Simulation summary

Q: What does r²SCAN give for the gallium zirconium selenide GaZrSe (space group P4/nmm, tetragonal)?
A: The unit-cell volume (Z = 2) is 116.4 Å³ and the volume per atom is 19.40 Å³.